Simulation summary

According to r²SCAN, HfTa$_4$C$_3$N (Cm, monoclinic) has a cell volume of 221.5 Å³, a number of atoms in the cell of 18 and a volume per atom of 12.31 Å³.
At the LAK level, SrTiO$_3$ (P4mm, tetragonal) (remark: doubtful) shows a unit cell volume of 61.27 Å³, a number of atoms in the cell of 5 and a volume per atom of 12.25 Å³.
At the SevenNet-0 (machine-learned potential) level, Co$_2$Pd$_2$GeSi$_3$ (Pm, monoclinic) shows a cell volume V of 109.2 Å³ and a number of formula units Z of 1.
According to PBE, CsCl-type LaAg has a conventional cell volume of 56.18 Å³ and a number of atoms in the cell of 2.
At the rMS-RPBEl level, K2NiF4-type Rb$_2$ZnF$_4$ shows a volume of the unit cell of 259.7 Å³ and a number of atoms in the cell of 14.
According to LDA, BeSO4 (I-4) has a volume of the unit cell (Z = 2) of 135.5 Å³.
According to PET-MAD-S 1.6+D3(BJ) (machine-learned potential), β-GaSe has a conventional cell volume (8 atoms) of 195.3 Å³ and a volume per atom of 24.41 Å³.
At the PBEsol level, BeZnSe$_2$ (R3m, rhombohedral) shows a unit cell volume (hexagonal axes) of 235.7 Å³ and a number of formula units Z of 3.
According to B3LYP, TmFeO3 (Pnma) has a unit cell volume of 224.4 Å³ and a number of atoms in the cell of 20.
According to optB86b-vdW, (NO$_2$)BF$_4$ (Cm, monoclinic) has a cell volume V of 194.7 Å³ and a number of atoms in the cell of 16.
At the optB86b-vdW level, β-KBiSe$_2$ shows a cell volume (hexagonal axes, 12 atoms) of 361.6 Å³.
According to PBEsol, Ti$_4$NiCu$_3$ (Pmm2, orthorhombic) has a unit-cell volume (8 atoms) of 109.0 Å³.
According to PBEsol, TiNbRu3Al (Amm2) has a volume of the conventional unit cell (Z = 2) of 171.6 Å³.
At the vdW-DF-cx level, Y$_2$N (R$\bar{3}$m, rhombohedral) shows a conventional cell volume (hexagonal axes, Z = 3) of 184.0 Å³.
At the r²SCAN level, La3PdPtGe2 (C2/c) shows a volume of the conventional unit cell of 713.3 Å³, a number of formula units Z of 4 and a volume per atom of 25.48 Å³.
At the BEEF-vdW level, ScCuAu (Cmcm, orthorhombic) shows a volume of the unit cell (Z = 4) of 216.1 Å³ and a volume per atom of 18.01 Å³.
At the r2SCAN+rVV10 level, Lu$_3$CuO$_6$ (P$\bar{1}$, triclinic) shows a volume of the unit cell (10 atoms) of 120.6 Å³ and a volume per atom of 12.06 Å³.
At the HSE06 level, In$_2$Al$_2$P$_3$As (R3m, rhombohedral) shows a cell volume (hexagonal axes) of 567.0 Å³ and a number of atoms in the cell of 24.
At the PBEsol level, Mn$_2$Zn$_5$Ga (Pbam, orthorhombic) shows a unit cell volume of 210.3 Å³ and a number of formula units Z of 2.
According to MACE-MPA-0 (machine-learned potential), MoSiC2 (R3m) has a unit cell volume (hexagonal axes) of 140.1 Å³ and a number of atoms in the cell of 12.
According to r2SCAN+U, BaCo$_2$(PO$_4$)$_2$·H$_2$O (C2, monoclinic) has a conventional cell volume (32 atoms) of 376.3 Å³ and a volume per atom of 11.76 Å³.
At the r²SCAN level, K$_7$Sr$_2$Ni (C2/m, monoclinic) shows a unit cell volume of 2532 Å³ and a number of formula units Z of 4.
At the r2SCAN+D3(BJ) level, Mo2SSeTe2 (C2/m) shows a cell volume (24 atoms) of 533.1 Å³.
At the r2SCAN+rVV10 level, Nb$_4$NiP (P4/mcc, tetragonal) shows a conventional cell volume of 185.9 Å³, a number of formula units Z of 2 and a volume per atom of 15.49 Å³.